Calculated properties

UIr (space group P2₁/c, #14)
functional: GGA-PBEsol
remark: another spin order may be lower
total spin moment: 1.24 μB/formula unit

Fe2CoNi3B3 (space group Fmmm)
functional: r²SCAN
remark: the magnetic order is undecided
total spin moment: 6.40 μB/formula unit

Si₄C₄O (space group P-3m1, #164)
functional: r²SCAN
total spin moment: 0.00 μB/formula unit

CuMg(CO₃)₂ (space group P-1, #2)
functional: r²SCAN
total spin moment: 1.0 μB/formula unit

lead bismuth oxyiodide (space group I4mm, #107)
functional: r2SCAN+rVV10
total spin moment: 0.00 μB/formula unit

Ta7Ni6 (space group R-3m)
functional: r²SCAN
total spin moment: 0.00 μB/formula unit

Sr2FeO3Br (space group P4/nmm)
functional: rev-vdW-DF2
remark: other calculations of this phase find no net moment
total spin moment: 4.23 μB/formula unit

CsIr₂SnAs (space group I4mm, #107)
functional: r²SCAN
total spin moment: 0.00 μB/formula unit

Gd₂Pt₃Pd₄In₁₆ (space group Cmmm, #65)
functional: PBE+U
remark: another spin order may be lower
total spin moment: 14.55 μB/formula unit

rhombohedral dysprosium oxide fluoride
functional: LDA
remark: other calculations of this phase find no net moment
total spin moment: 5.00 μB/formula unit

FeIr2Ni8 (space group C2/m)
functional: HSE
remark: another spin order may be lower
total spin moment: 11.32 μB/formula unit

Ca₃NbO₅ (space group P2₁/c, #14)
functional: r²SCAN
total spin moment: 1.00 μB/formula unit

Ni4Ga2Ge5 (space group R-3m)
functional: GGA-PBEsol
total spin moment: 0.00 μB/formula unit

ZnIn₂I₄ (space group P2₁, #4)
functional: r²SCAN
total spin moment: 0.00 μB/formula unit

WNi₃P₄ (space group C2/m, #12)
functional: r2SCAN+rVV10
total spin moment: 0.00 μB/formula unit

Mg₂SiS₄ (space group Fd-3m, #227)
functional: r2SCAN+rVV10
total spin moment: 0.00 μB/formula unit

ZrNi₁₅Sb₄ (space group P2/c, #13)
functional: r²SCAN
total spin moment: 0.00 μB/formula unit

majindeite (Mg₂Mo₃O₈)
functional: r²SCAN
total spin moment: 0.00 μB/formula unit

ZnFeP₂O₇ (space group P1, #1)
functional: HISS
remark: another spin order may be lower
total spin moment: 4.00 μB/formula unit

Cu3InO3 (space group P2/c)
functional: r2SCAN+rVV10
total spin moment: 0.00 μB/formula unit

chromium(III) tantalate (space group Cmmm, #65)
functional: r2SCAN+U
total spin moment: 0.00 μB/formula unit

Li₂MgGe (space group P6₃/mmc, #194)
functional: GGA-PBE
total spin moment: 0.00 μB/formula unit

TiNbCo₄ (space group Pmma, #51)
functional: LDA
total spin moment: 0.00 μB/formula unit

KHI₂ (space group Pnnm, #58)
functional: r2SCANh
total spin moment: 0.00 μB/formula unit